DFT results

r2SCAN+rVV10 run on Cu3GaTe4 (Pmn21, no. 31) finished: density = 6.23 g/cm³, energy above competing phases = 16 meV/atom, cohesive energy = 3.34 eV/atom, states at Fermi level = 0.55 per eV per atom
DFT (r2SCAN) run on Y2NiIr3 (R-3m, no. 166) finished: mean Bader charge (Y) = 1.68 e, mean Bader charge (Ni) = -0.16 e, mean Bader charge (Ir) = -1.07 e
HSE06+D3(BJ) run on GeSSe (P2, no. 3) finished: formation energy = -0.4 eV/atom
PET-OMAD-S (machine-learned potential) run on MoWRh6 (P-6m2, no. 187) finished: formation energy = -0.3 eV/atom
r2SCAN, from the optical spectrum run on Cu3Ge18O32 (Cm, no. 8), wavelength: 555, thickness: 200 finished: plasma energy of the free electrons = 1.90 eV
r2SCAN+rVV10 run on LaCu2Al3 (P6/mmm, no. 191), Ag_Cu, on 1 of 18 sublattice sites finished: density of states within about 0.4 eV of the Fermi level = 0.289 states/eV per atom
BEEF-vdW run on TiNbCo2Cu2 (P-3m1) finished: formation energy = 0.0 eV/atom
GFN1-xTB (tight binding) run on SnPb2Si13 (P-42m, no. 111) (remark: without LO-TO splitting) finished: highest zone-center phonon = 423 cm-1
r2SCAN+rVV10 shifted to the HSE06 gap run on KZnAs (P-6m2, no. 187) finished: refractive index at 589 nm (across c) = 3.42, refractive index at 589 nm (along c) = 2.29
hybrid DFT (HSE06) run on Hf7ZrO16 (P1), (001) surface, ending in 2 O over 2 O and HfZr, from the bulk band edges finished: surface electron affinity = 2.8 eV
DFT (r2SCAN) run on CaAu9Al2 (I41/amd, no. 141) finished: mean Bader charge (Ca) = 1.54 e, mean Bader charge (Au) = -0.60 e, mean Bader charge (Al) = 1.91 e
hybrid DFT (HSE06) run on wurtzite gallium mononitride, F_N–Li_Ga pair finished: binding energy (positive if they attract) (Fermi level at the valence band's top) = 1.39 eV, binding energy (positive if they attract) (Fermi level at mid-gap) = 2.88 eV, binding energy (positive if they attract) (Fermi level at the conduction band's bottom) = 1.85 eV, binding energy (positive if they attract) (between neutral defects) = 6.49 eV
r2SCAN+rVV10 run on GdAg7ZnSn3Te4Se8 (P1, no. 1) finished: bulk modulus = 34 GPa
r2SCAN+rVV10 with HSE06 band edges run on GaTeCl (Pnnm), Cl on Te's site, in the growth that favours it most finished: formation energy with Fermi level in mid gap = 1.42 eV
DFT (r2SCAN) run on RhPt3Al2 (Pmc21, no. 26) finished: elastic constant (C11) = 336 GPa, elastic constant (C12) = 191 GPa, elastic constant (C13) = 169 GPa, elastic constant (C22) = 331 GPa, elastic constant (C23) = 161 GPa, elastic constant (C33) = 330 GPa
hybrid DFT (HSE06) run on LaCeGeI2 (P3m1, no. 156) finished: calculated least direct gap = 0.66 eV